Calculated properties

At the DD-r2SCANH with spin-orbit coupling level, ZnInAsSe (space group R3m) shows a DD-r2SCANH minimum direct gap minus fundamental gap of 0.00 eV.
According to DD-r2SCANH with spin-orbit coupling, pyrochlore Y2Hf2O7 (space group Fd-3m) has a DD-r2SCANH minimum direct gap minus fundamental gap of 0.00 eV.
According to DD-r2SCANH with spin-orbit coupling, In5As3S3 (space group Pmm2) has a DD-r2SCANH minimum direct gap minus fundamental gap of 0.00 eV.
According to DD-r2SCANH with spin-orbit coupling, KZn4P3 (space group R-3m, No. 166) has a DD-r2SCANH minimum direct gap minus fundamental gap of 0.28 eV.
According to DD-r2SCANH with spin-orbit coupling, NaCaI3 (space group R3c) has a DD-r2SCANH minimum direct gap minus fundamental gap of 0.00 eV.
According to DD-r2SCANH with spin-orbit coupling, SrO2 (space group I4/mmm, No. 139) has a DD-r2SCANH minimum direct gap minus fundamental gap of 0.00 eV.
According to DD-r2SCANH, BeAl2O4 (space group Fd-3m, No. 227) has a DD-r2SCANH minimum direct gap minus fundamental gap of 0.00 eV.
At the DD-r2SCANH with spin-orbit coupling level, HgCdBe2Te4 (space group I-42m) shows a DD-r2SCANH minimum direct gap minus fundamental gap of 0.30 eV.
At the DD-r2SCANH with spin-orbit coupling level, K2CuTaSe4 (space group Fddd) shows a DD-r2SCANH minimum direct gap minus fundamental gap of 0.08 eV.
According to DD-r2SCANH with spin-orbit coupling, Ca2HfO4 (space group Pbam, No. 55) has a DD-r2SCANH minimum direct gap minus fundamental gap of 0.00 eV.
According to DD-r2SCANH with spin-orbit coupling, RbNaPbO3 (space group Cmcm, No. 63) has a DD-r2SCANH minimum direct gap minus fundamental gap of 0.00 eV.
According to DD-r2SCANH, C2HN3 (space group P63/mcm) has a DD-r2SCANH minimum direct gap minus fundamental gap of 0.01 eV.
At the DD-r2SCANH with spin-orbit coupling level, BiGaO3 (space group Pm-3m) shows a DD-r2SCANH minimum direct gap minus fundamental gap of 0.42 eV.
According to DD-r2SCANH with spin-orbit coupling, InB3O6 (space group R3, No. 146) has a DD-r2SCANH minimum direct gap minus fundamental gap of 0.18 eV.
At the DD-r2SCANH with spin-orbit coupling level, beta-ZnP2 shows a DD-r2SCANH minimum direct gap minus fundamental gap of 0.00 eV.
At the DD-r2SCANH level, AlVO4 (space group P2/c, No. 13) shows a DD-r2SCANH minimum direct gap minus fundamental gap of 0.05 eV.